Computed values

We ran r²SCAN on Fe4CoSiB2 [I4/mcm, No. 140] and found that its magnetocrystalline anisotropy field from self-consistent r2SCAN calculations is 0.5 T, its magnetic hardness parameter κ (self-consistent r2SCAN) is 0.39, its theoretical limit of the maximum energy product (self-consistent r2SCAN) is 390 kJ/m³ and its magnetic polarization (J = μ_0M) from r2SCAN is 1.53 T.